First-principles data

Task: estimate the r2SCAN, harmonic, at constant volume result for AgCuAl2Te4 (I-4).
Answer: harmonic heat capacity at 298 K by r2SCAN 188.0 J/(mol K)

Task: estimate the r2SCAN, harmonic, at constant volume result for Fe3Si2O8 (P21/c).
Answer: harmonic heat capacity at 298 K by r2SCAN 228 J/(mol K)

Task: estimate the r2SCAN, harmonic, at constant volume result for NbPd2Pt (I4/mmm, #139).
Answer: harmonic heat capacity at 298 K by r2SCAN 95.6 J/(mol K)

Task: estimate the r2SCAN, harmonic, at constant volume result for Ni4AlSi3 (Pm, #6).
Answer: harmonic heat capacity at 298 K by r2SCAN 173.6 J/(mol K)

Task: estimate the r2SCAN, harmonic, at constant volume result for Sc3AlN (Pm-3m, #221).
Answer: harmonic heat capacity at 298 K by r2SCAN 106.0 J/(mol K)

Q: What does r2SCAN, harmonic, at constant volume give for orthorhombic LaInO3 (Pnma, #62) (element: O)?
A: The harmonic heat capacity at 298 K by r2SCAN is 104.0 J/(mol K).

Q: What does r2SCAN, harmonic, at constant volume give for Fe3Ni3Pt2 (Pmmm, #47)?
A: The harmonic heat capacity at 298 K by r2SCAN is 186.4 J/(mol K).

Task: estimate the r2SCAN+rVV10, harmonic, at constant volume result for CuZn2AlTe4 (I-42m).
Answer: harmonic heat capacity at 298 K by r2SCAN 189.6 J/(mol K)